| Compound | Symmetry | Method | Result |
|---|---|---|---|
| Zr2SnN | R3m, no. 160 | PET-OMat-S (machine-learned potential) | cell volume V (hexagonal axes, 12 atoms) 208.9 Å³ |
| Bi2SO5 | P1 | r2SCAN+rVV10 | cell volume V 461.8 Å³; number of atoms in the cell 32 |
| Zr2Cu2Ga | P4/mbm | DFT (r2SCAN) | cell volume V (Z = 2) 168.8 Å³ |
| pyrochlore Bi2Sn2O7 | Fd-3m, no. 227 | MACE-MPA-0 (machine-learned potential) | cell volume V (Z = 8) 1229 Å³; volume per atom 13.96 Å³ |
| NbNiPt | C2/c, no. 15 | N12 | cell volume V (12 atoms) 171.1 Å³ |
| Cu2FeSiS4 | P-4m2, no. 115 | DFT (r2SCAN) | cell volume V (Z = 1) 143.9 Å³ |
| BaRhPtIn2 | P4/nmm, no. 129 | DFT-PBEsol | cell volume V 233.4 Å³; number of atoms in the cell 10 |
| Sn3SeTe2 | P-3m1, no. 164 | DFT-PBEsol | cell volume V 176.0 Å³; number of atoms in the cell 6; volume per atom 29.34 Å³ |
| As | Pm-3m | SCAN | cell volume V 19.55 Å³; number of atoms in the cell 1 |
| TaWCrN3 | P3m1, no. 156 | DFT (r2SCAN) | cell volume V 60.88 Å³; number of formula units Z 1 |
| BaCaMg | I4mm, no. 107 | DFT (LDA) | cell volume V (Z = 2) 225.2 Å³ |
| HfTiW | Imma, no. 74 | PET-OMat-S (machine-learned potential) | cell volume V (Z = 4) 220.3 Å³ |
| Al2NAs | P-4m2, no. 115 | LAK | cell volume V (4 atoms) 63.69 Å³ |
| MgCdZnSe3 | P63mc, no. 186 | DFT-PBEsol | cell volume V 305.7 Å³; number of formula units Z 2 |
| PtAl | P4/mmm | DFT-PBE | cell volume V (Z = 1) 29.51 Å³ |
| ScInAl2N4 | R3m | PET-OMat-S (machine-learned potential) | cell volume V (hexagonal axes) 248.2 Å³; number of atoms in the cell 24 |
| TlBaUS4 | I4mm, no. 107 | r2SCAN+rVV10 | cell volume V (14 atoms) 418.7 Å³; volume per atom 29.91 Å³ |
| AgNiAl3 | P3m1 | DFT-PBEsol | cell volume V (Z = 1) 76.49 Å³ |
| Hf2Si | I4/mcm | DFT-PBEsol | cell volume V (Z = 4) 218.0 Å³ |
| CoCu2 | P-3m1, no. 164 | MACE-MPA-0 (machine-learned potential) | cell volume V 34.68 Å³; number of formula units Z 1; volume per atom 11.56 Å³ |
| Cu2InGaSe4 | I-42m | AM05 | cell volume V 377.2 Å³; number of atoms in the cell 16 |
| Sr3NdV4O12 | Cm, no. 8 | PBE+U | cell volume V (40 atoms) 480.8 Å³ |
| Ru2Ir | Immm, no. 71 | DFT (r2SCAN) | cell volume V (Z = 2) 82.48 Å³ |
| Fe2MnPd | Fm-3m | MS-PBEl | cell volume V (16 atoms) 210.8 Å³; volume per atom 13.18 Å³ |